First-principles data

When MnCoGe in #156 is calculated with r²SCAN, the Mn c-axis RMS displacement at 298 K is 0.072 Å, the u_rms of Mn perpendicular to c at 298 K is 0.082 Å, the Co c-axis RMS displacement at 298 K is 0.111 Å, the u_rms of Co perpendicular to c at 298 K is 0.074 Å, the Ge c-axis RMS displacement at 298 K is 0.108 Å and the u_rms of Ge perpendicular to c at 298 K is 0.069 Å.

When HgInBr in #129 is calculated with r2SCAN+rVV10, the unscreened free-carrier plasma energy ħω_p is 2.92 eV, the smallest eigenvalue of the unscreened plasma frequency tensor is 0.37 eV, the ħω of the lowest plasmon is 9.93 eV, the interband transition threshold is 0.55 eV, the solar absorptance α_s (opaque) is 64 % and the fraction of daylight transmitted by a 10-nm-thick film is 46 %.

When xenotime holmium(III) phosphate (T = 600 K) is calculated with r²SCAN, the κ_L along a is 6.9 W/mK, the phonon thermal conductivity along b is 6.9 W/mK and the lattice part of the thermal conductivity along c is 9.3 W/mK.

We ran HSE on a hydrogen interstitial defect (H_i) in B1 barium monoselenide and found that its trap level E_t − E_v (+1/-1) is 1.75 eV and its trap depth E_c − E_t (+1/-1) is 1.06 eV.

When electrons in the conduction band of beta-HfB2O5 is calculated with HSE06 with spin–orbit coupling, the thermopower at 300 K for a doping level of 1e+18 cm⁻³ is -605 μV K⁻¹, the thermopower at 300 K for a doping level of 1e+19 cm⁻³ is -408 μV K⁻¹, the thermopower at 300 K for a doping level of 1e+20 cm⁻³ is -218 μV K⁻¹ and the thermopower at 300 K for a doping level of 1e+21 cm⁻³ is -82 μV K⁻¹.

When LiCoTiSe3 in #11 is calculated with r²SCAN, the energy separation to the next valence band of the same spin is 0.04 eV.

When Cs2RhO3 in #71 is calculated with r²SCAN, the cell volume per atom is 22 Å³ per atom.

When C10H4O4Pb (101) in #2 (top layer PbO, then PbH8C19O5, from the bulk band edges) is calculated with r2SCAN+rVV10, the VBM depth below vacuum is 6.3 eV.

When amorphous SiO2/largely crystalline HfO2 with an oxide layer of 50% Be and 50% Mg, at 10.9×10¹⁴ cations/cm² is calculated with r²SCAN (remark: a learned potential made the glass; this method failed its lab check), the ΔVt is -0.399 V, the Δt (thickness added to the stack) is 1.904 Å and the energy relative to the crystalline oxide, normalised per cation is 0.263 eV.

We ran optB86b-vdW on FrCsTiCl6 in #216 (remark: doubtful: it includes the strain energy of another functional's geometry) and found that its formation enthalpy is -2.1 eV per atom.

When Al on Si's site next to O on N's site in β-Si3N4 in P63/m is calculated with r²SCAN, the metastable trap level E_t − E_v (0/-1) is 4.58 eV.

We ran r2SCAN+rVV10 on HgGeTe (0001) in #156 (top layer a half-occupied layer of Hg, then Ge) and found that its work function is 3.5 eV.

When yttrium sesquisulfide in #62 is calculated with r2SCAN with spin–orbit coupling (remark: The undoped crystal's own electrons and holes change the coefficient by 10 μV/K or more up to 10¹⁸ per cm³ at 900 K, and the second set's often at heavier doping and lower temperature too. Those values hang on the gap, and on giving electrons and holes the same relaxation time. r2SCAN usually makes a gap too narrow. HSE06 gives these bands a gap of 1.44 eV), the σ_aa/τ at zero doping and T = 600 K is 0.00023 ×10¹⁸ per Ω m s, the σ_aa/τ at zero doping and T = 900 K is 0.010 ×10¹⁸ per Ω m s, the intrinsic electrical conductivity in the b direction divided by the relaxation time at 600 K is 0.00028 ×10¹⁸ per Ω m s, the intrinsic electrical conductivity in the b direction divided by the relaxation time at 900 K is 0.014 ×10¹⁸ per Ω m s, the intrinsic σ/τ along c at 600 K is 0.00030 ×10¹⁸ per Ω m s and the intrinsic σ/τ along c at 900 K is 0.013 ×10¹⁸ per Ω m s.

We ran r²SCAN on LaNiCuGa5 in #44 and found that its plasma energy ħω_p is 4.57 eV, its root-mean-square Fermi velocity is 5.93 ×10⁵ m/s, its ρ_0λ product is 15.6 ×10⁻¹⁶ Ω m², its ω_p,min is 4.07 eV, its maximum plasma energy ħω_p is 4.98 eV and its best-axis ρλ is 13.6 ×10⁻¹⁶ Ω m².

When Ba2PtIn in Cm is calculated with r2SCAN+rVV10, the D(E_F) is 0.85 per eV per atom.

When Cr3Co3B8 in #25 is calculated with r²SCAN, the logarithmic derivative of the magnetic moment with respect to volume is 6.65 and the bulk modulus under hydrostatic loading is 300 GPa.